We ran r²SCAN on Y2AlSiC (P2_1/m) and found that its elastic stiffness constant C44 is 58.0 GPa, its elastic stiffness constant C55 is 49.0 GPa, its elastic stiffness constant C66 is 69.7 GPa, its elastic stiffness constant C15 is 10.3 GPa, its elastic stiffness constant C25 is 2.4 GPa and its elastic stiffness constant C35 is 11.9 GPa.

We ran r2SCAN+rVV10 and r2SCAN on Mg3Se2S (Cc) and found that its elastic stiffness constant C44 is 15.8 GPa, its elastic stiffness constant C55 is 15.7 GPa, its elastic stiffness constant C66 is 21.6 GPa, its elastic stiffness constant C15 is 8.4 GPa, its elastic stiffness constant C25 is -8.2 GPa and its elastic stiffness constant C35 is 0.0 GPa.

We ran r²SCAN on ordered LaGa0.5Al2.5 (Amm2) and found that its elastic stiffness constant C44 is 27.3 GPa, its elastic stiffness constant C55 is 68.1 GPa and its elastic stiffness constant C66 is 60.0 GPa.

We ran r2SCAN+rVV10 on NOF (P212121) and found that its elastic stiffness constant C11 is 16.2 GPa, its elastic stiffness constant C12 is 5.6 GPa, its elastic stiffness constant C13 is 6.5 GPa, its elastic stiffness constant C22 is 21.4 GPa, its elastic stiffness constant C23 is 10.2 GPa and its elastic stiffness constant C33 is 19.7 GPa.

When Pt4CuGa (C2/m) is calculated with r²SCAN, the elastic stiffness constant C44 is 46.7 GPa, the elastic stiffness constant C55 is 75.9 GPa, the elastic stiffness constant C66 is 75.8 GPa, the elastic stiffness constant C15 is -17.9 GPa, the elastic stiffness constant C25 is 15.3 GPa and the elastic stiffness constant C35 is -3.1 GPa.

When La3Ag2Si4 (C2/m) is calculated with r²SCAN, the elastic stiffness constant C46 is -5.8 GPa.

We ran r²SCAN on ZnAlPS (R3m) and found that its elastic stiffness constant C11 is 150 GPa, its elastic stiffness constant C12 is 53.0 GPa, its elastic stiffness constant C13 is 44.3 GPa, its elastic stiffness constant C33 is 164 GPa, its elastic stiffness constant C44 is 38.7 GPa and its elastic stiffness constant C14 is -14.3 GPa.

We ran r²SCAN on NaZn(SO4)F (C2/c) and found that its elastic stiffness constant C44 is 18.2 GPa, its elastic stiffness constant C55 is 37.0 GPa, its elastic stiffness constant C66 is 26.2 GPa, its elastic stiffness constant C15 is 9.0 GPa, its elastic stiffness constant C25 is -1.3 GPa and its elastic stiffness constant C35 is -8.2 GPa.

When GdB3O6 (C2/c) is calculated with r²SCAN, the elastic stiffness constant C46 is 56.6 GPa.

When C2H6K3O8P (P-1) is calculated with r2SCAN+rVV10, the elastic stiffness constant C44 is 10.0 GPa, the elastic stiffness constant C55 is 20.7 GPa, the elastic stiffness constant C66 is 7.0 GPa, the elastic stiffness constant C14 is 3.0 GPa, the elastic stiffness constant C15 is 3.2 GPa and the elastic stiffness constant C16 is 0.6 GPa.

When SbI3Br2Cl6 (P-1) is calculated with r2SCAN+rVV10, the elastic stiffness constant C44 is 4.0 GPa, the elastic stiffness constant C55 is 13.3 GPa, the elastic stiffness constant C66 is 7.0 GPa, the elastic stiffness constant C14 is 2.3 GPa, the elastic stiffness constant C15 is 2.3 GPa and the elastic stiffness constant C16 is -1.0 GPa.

We ran r²SCAN on MgPd6As4 (P-6m2) and found that its elastic stiffness constant C11 is 180 GPa, its elastic stiffness constant C12 is 129 GPa, its elastic stiffness constant C13 is 116 GPa, its elastic stiffness constant C33 is 152 GPa and its elastic stiffness constant C44 is 7.0 GPa.

We ran r²SCAN on AgBC4N4 (P-43m) and found that its elastic stiffness constant C11 is 38.8 GPa, its elastic stiffness constant C12 is 35.6 GPa and its elastic stiffness constant C44 is 4.8 GPa.

When Mg4Cu3 (I4/mmm) is calculated with r²SCAN, the elastic stiffness constant C11 is 102 GPa, the elastic stiffness constant C12 is 46.6 GPa, the elastic stiffness constant C13 is 49.3 GPa, the elastic stiffness constant C33 is 71.4 GPa, the elastic stiffness constant C44 is 60.6 GPa and the elastic stiffness constant C66 is 56.1 GPa.

We ran r²SCAN on ScMo3 (Immm) and found that its elastic stiffness constant C44 is 85.8 GPa, its elastic stiffness constant C55 is 85.5 GPa and its elastic stiffness constant C66 is 40.8 GPa.

When La2Pd3AuSi4 (P-4m2) is calculated with r²SCAN, the elastic stiffness constant C11 is 212 GPa, the elastic stiffness constant C12 is 64.1 GPa, the elastic stiffness constant C13 is 100 GPa, the elastic stiffness constant C33 is 197 GPa, the elastic stiffness constant C44 is 71.9 GPa and the elastic stiffness constant C66 is 37.8 GPa.

We ran r²SCAN on LaZn3 (Cmcm) and found that its elastic stiffness constant C11 is 117 GPa, its elastic stiffness constant C12 is 31.7 GPa, its elastic stiffness constant C13 is 50.0 GPa, its elastic stiffness constant C22 is 111 GPa, its elastic stiffness constant C23 is 41.9 GPa and its elastic stiffness constant C33 is 92.8 GPa.

We ran r2SCAN+U on FeV5O12 (P1) and found that its elastic stiffness constant C11 is 115 GPa, its elastic stiffness constant C12 is 49.5 GPa, its elastic stiffness constant C13 is 47.6 GPa, its elastic stiffness constant C22 is 128 GPa, its elastic stiffness constant C23 is 33.8 GPa and its elastic stiffness constant C33 is 116 GPa.

When BaPt2GeBi (P2_1/m) is calculated with r²SCAN, the elastic stiffness constant C11 is 114 GPa, the elastic stiffness constant C12 is 79.4 GPa, the elastic stiffness constant C13 is 66.3 GPa, the elastic stiffness constant C22 is 132 GPa, the elastic stiffness constant C23 is 76.4 GPa and the elastic stiffness constant C33 is 116 GPa.

We ran r²SCAN on Mg7Al22O40 (Cm) and found that its elastic stiffness constant C11 is 373 GPa, its elastic stiffness constant C12 is 128 GPa, its elastic stiffness constant C13 is 97.8 GPa, its elastic stiffness constant C22 is 395 GPa, its elastic stiffness constant C23 is 97.8 GPa and its elastic stiffness constant C33 is 416 GPa.

When Ca2CuZn (Amm2) is calculated with r²SCAN, the elastic stiffness constant C11 is 64.7 GPa, the elastic stiffness constant C12 is 28.3 GPa, the elastic stiffness constant C13 is 27.1 GPa, the elastic stiffness constant C22 is 47.4 GPa, the elastic stiffness constant C23 is 30.4 GPa and the elastic stiffness constant C33 is 48.1 GPa.

We ran r²SCAN on monoclinic CoSb2 and found that its elastic stiffness constant C11 is 214 GPa, its elastic stiffness constant C12 is 47.0 GPa, its elastic stiffness constant C13 is 63.7 GPa, its elastic stiffness constant C22 is 251 GPa, its elastic stiffness constant C23 is 42.7 GPa and its elastic stiffness constant C33 is 203 GPa.

We ran r²SCAN on Au4BiSb (Amm2) (remark: elastically unstable) and found that its elastic stiffness constant C11 is 80.5 GPa, its elastic stiffness constant C12 is 75.0 GPa, its elastic stiffness constant C13 is 55.9 GPa, its elastic stiffness constant C22 is 143 GPa, its elastic stiffness constant C23 is 71.7 GPa and its elastic stiffness constant C33 is 94.4 GPa.

When BaTiS3 (Cc) is calculated with r²SCAN, the elastic stiffness constant C44 is 8.8 GPa, the elastic stiffness constant C55 is 11.3 GPa, the elastic stiffness constant C66 is 25.1 GPa, the elastic stiffness constant C15 is 7.1 GPa, the elastic stiffness constant C25 is 5.2 GPa and the elastic stiffness constant C35 is 11.4 GPa.